Computed values

Within DFT-PBEsol, Sc2AlGaN4 (Pm) (remark: doubtful) is found to have a directional harmonic mean hole mass ⟨1/m$_h$*⟩⁻¹ of 1.158 m_e.
CuCs$_2$BrCl$_6$ (I4/mmm) ([001]–[100] shear strain: +1.5%) was studied in DFT-PBEsol (remark: doubtful), where its directional harmonic mean hole mass ⟨1/m$_h$*⟩⁻¹ equals 0.437 m_e.
AlB4P4Sb (I-4) was studied in DFT (r2SCAN), where its directional harmonic mean hole mass ⟨1/m$_h$*⟩⁻¹ equals 0.366 m_e, its G$_{Hill}$ equals 112.5 GPa, its aggregate Young's modulus Y (VRH) equals 263.7 GPa, its C$_{11}$ equals 264.6 GPa and its C$_{12}$ equals 57.35 GPa.
C$_6$H$_{16}$I$_2$N$_2$Pd (C2/c) (3 GPa) was studied in r²SCAN-L (remark: doubtful), where its directional harmonic mean hole mass ⟨1/m$_h$*⟩⁻¹ equals 1.845 m_e.